cubic Cu₃Mg in Pm-3m, #221 was studied in r²SCAN, where its energy above hull equals 71 meV/atom, its cohesive energy equals 3.37 eV/atom, its states at Fermi level equals 0.30 per eV per atom, its unenhanced Sommerfeld coefficient equals 2.80 mJ/(mol K²) and its density equals 6.90 g/cm³.
Within r²SCAN, MnAu6 in P4/mmm is found to have an energy above hull of 70 meV/atom, a cohesive energy of 3.47 eV/atom, a states at Fermi level of 0.31 per eV per atom, an unenhanced Sommerfeld coefficient of 5.18 mJ/(mol K²), a density of 15.79 g/cm³ and a formation energy with spin-orbit coupling of -0.078 eV/atom.